Simulation summary

Formula & Space group & Method & Result \\
\hline
orthorhombic WTi$_3$Si$_4$ & Pmm2, No. 25 & LAK & unit cell volume (8 atoms) 119.6 Å³ \\
orthorhombic Pt$_4$SiH$_2$ & Cmmm, No. 65 & GGA-PBEsol & cell volume (14 atoms) 162.7 Å³ \\
orthorhombic BaGe$_6$ & Cmcm, No. 63 & r²SCAN & volume of the unit cell 646.5 Å³; number of atoms in the cell 28; volume per atom 23.09 Å³ \\
Ga3AlNAs3 & P3m1 & BLYP & unit cell volume 177.0 Å³; number of atoms in the cell 8 \\
B20 iron monosilicide & - & GGA-PBEsol & unit cell volume (Z = 4) 85.54 Å³; volume per atom 10.69 Å³ \\
fcc iron & - & r²SCAN & cell volume V 48.52 Å³; number of atoms in the cell 4; volume per atom 12.13 Å³ \\
RbTbSe2 & R-3m & GGA-PBEsol & unit cell volume (hexagonal axes) 357.8 Å³; number of formula units Z 3 \\
rhombohedral Pb$_2$PtTeO$_6$ & R3, No. 146 & r²SCAN+rVV10 & unit cell volume (hexagonal axes, Z = 3) 414.0 Å³ \\
C36H30Se6 & P-1 & HSE06+D3 & conventional cell volume 825.2 Å³; number of formula units Z 1 \\
orthorhombic MgZn$_2$O$_3$ & Cmc2$_1$, No. 36 & HSE06 & cell volume (Z = 4) 285.4 Å³ \\
TlAgS & Pnma & r²SCAN+rVV10 & unit cell volume (12 atoms) 266.5 Å³; volume per atom 22.21 Å³ \\
tetragonal Be$_2$SnPbBi$_4$ & I-4, No. 82 & GGA-PBEsol & conventional cell volume 492.7 Å³; number of atoms in the cell 16 \\
orthorhombic barium zinc oxysulfide & Pca2$_1$, No. 29 & GGA-PBEsol & unit cell volume (Z = 4) 328.1 Å³; volume per atom 20.50 Å³ \\
tetragonal Ti$_4$CoNi$_5$Sn$_4$ & I-42m, No. 121 & GGA-PBEsol & volume of the unit cell 423.9 Å³; number of formula units Z 2 \\
pilsenite (Bi$_4$Te$_3$) & - & LDA & unit cell volume (hexagonal axes, 21 atoms) 690.9 Å³ \\
rhombohedral scandium aluminate & R3c, No. 161 & MACE-MPA-0 (machine-learned potential) & unit cell volume (hexagonal axes) 300.6 Å³; number of atoms in the cell 30; volume per atom 10.02 Å³ \\
monoclinic hafnium germanate & Cm, No. 8 & GGA-PBEsol & cell volume 308.0 Å³; number of atoms in the cell 24 \\
monoclinic CdHg$_3$Te$_2$Se$_2$ & C2, No. 5 & PET-OMat-S (machine-learned potential) & conventional cell volume 537.7 Å³; number of formula units Z 2; volume per atom 33.60 Å³ \\
tetragonal silicon ditelluride & I-42d, No. 122 & OFR2 & unit cell volume (Z = 4) 395.7 Å³; volume per atom 32.97 Å³ \\
MgO2 & Pa-3 & r²SCAN & conventional cell volume (Z = 4) 112.9 Å³ \\
rhombohedral SnGeIn$_2$S$_5$ & R3m, No. 160 & vdW-DF3-opt1 & unit cell volume (hexagonal axes) 598.1 Å³; number of formula units Z 3 \\
CdHg2ZnTe4 & R3m & WC & cell volume V (hexagonal axes) 797.7 Å³; number of formula units Z 3 \\
BaZn2P2 & P-3m1 & r²SCAN & cell volume 110.5 Å³; number of formula units Z 1 \\
monoclinic WRh$_6$Pt & C2/m, No. 12 & r²SCAN & cell volume V (16 atoms) 226.1 Å³ \\